Calculated properties

HfTe5 (hafnium pentatelluride) (Cmcm, #63), conduction electrons by r²SCAN with spin–orbit coupling (remark: The undoped crystal's own electrons and holes change the coefficient by 10 μV/K or more up to 10¹⁹ per cm³ at 300 K, up to 10²⁰ at 600 K and up to 10²⁰ at 900 K, and the second set's often at heavier doping and lower temperature too. Those values hang on the gap, and on giving electrons and holes the same relaxation time. r2SCAN can close a real gap. HSE06 gives these bands a gap of 0.06 eV) -> Seebeck coefficient at 300 K (doping 1e+18 per cm³) -90 μV/K, Seebeck coefficient at 300 K (doping 1e+19 per cm³) -200 μV/K, Seebeck coefficient at 300 K (doping 1e+20 per cm³) -194 μV/K, Seebeck coefficient at 300 K (doping 1e+21 per cm³) -60 μV/K
O32Ti7Zn16Zr (C2/m, #12) by r²SCANh -> magnetic moment 0.0 μB per atom
C8H20NiO8 (P-1, #2) by hybrid DFT (HSE06) -> calculated least direct gap 6.11 eV
Bi2.571Sb1.429GeTe7 (P-3m1, #164), random solid solution by hybrid DFT (HSE06) -> calculated gap bowing -0.03 eV
CoSi2Sn2 (P1, #1), no spin by DFT (r2SCAN) -> volume 23 Å³ per atom
AsBrCl2 (P1, #1), at 8 GPa by r²SCAN+D3(BJ) -> lowest optical phonon at the zone centre (negative if imaginary) 78.62 cm⁻¹
BCoO3 (R-3c, #167), germanium at the boron position by hybrid DFT (HSE06) -> transition level above valence band (+1/0) 0.86 eV, transition level below conduction band (+1/0) 2.40 eV
C2TmW (Pnma, #62) by DFT (r2SCAN) -> mean Bader basin volume (Tm) 12.6 Å³, mean Bader basin volume (W) 12.7 Å³, mean Bader basin volume (C) 12.5 Å³